Q: What does DFT-r2SCAN give for beta-Ca<sub>2</sub>O<sub>4</sub>Si [#14]?
A: The mean static relative permittivity ε<sub>s</sub> is 12.1, the average polar optical phonon (POP) energy is 63 meV and the mean phonon energy is 50 meV.